| compound | symmetry | system | theory | remark | specific surface energy [J m-2] | expt. |
|---|---|---|---|---|---|---|
| CaCu2Ga (201) surface | Pnma, orthorhombic | - | DFT (r2SCAN) | - | 1.04 | - |
| Y3Co2Sn3 | C2/m | (010) surface, 10.8 Å film | DFT (r2SCAN) | - | 1.55 | - |
| Ba3Al2S6 (001) surface | C2/c, monoclinic | terminated by Ba over S | r2SCAN+rVV10 | - | 0.68 | - |
| Zr3BeP2 (100) surface | Pnma, orthorhombic | - | r2SCAN+rVV10 | - | 2.12 | - |
| fluorite-type copper dialuminide (110) surface | - | terminated by CuAl2 over CuAl2 | DFT (r2SCAN) | - | 1.45 | - |
| ZrSn2Se4 (010) surface | Pbam, orthorhombic | - | r2SCAN+rVV10 | - | 0.20 | - |
| Zr5Pb3O | P63/mcm | (11-22) surface | DFT (r2SCAN) | - | 1.16 | - |
| Ba3Sr3Ca (0001) surface | P63/m, hexagonal | 6.9 Å film | DFT (PBEsol) | - | 0.39 | - |
| Ca2Pd2Bi (100) surface | C2/c, monoclinic | 14.6 Å film | DFT (PBEsol) | - | 0.86 | - |
| HfPd8Al2 (010) surface | Immm, orthorhombic | 10.3 Å film | vdW-DF-cx | doubtful: it includes the strain energy of another functional's geometry | 2.24 | - |
| SrCrF4 (001) surface | I4/mcm, tetragonal | terminated by a half layer of Cr over 2 F | r2SCAN+U | - | 0.61 | - |
| ceria (cerium(IV) oxide) | Fm-3m, cubic | (311)-oriented surface, 9.8 Å film | HISS | doubtful: it includes the strain energy of another functional's geometry | 1.68 | CeO2 (Fm-3m): mean surface energy 0.86 J/m² (surface enthalpy, hydrated surface, averaged over facets, calorimetry on nanoparticles) |
| ordoñezite (zinc antimonate) | - | (110)-oriented surface | DFT (r2SCAN) | - | 1.25 | - |
| Sc2HfNiCu2Al3 (010) surface | Amm2, orthorhombic | 17.9 Å film | HISS | doubtful: it includes the strain energy of another functional's geometry | 1.85 | - |
| Pt5Ge (010) surface | C2/m, monoclinic | - | DFT (r2SCAN) | - | 1.42 | - |
| Cu9S5 (01-15) surface | R-3m, rhombohedral | - | DFT (PBEsol) | perhaps lowered by a distortion | 0.26 | - |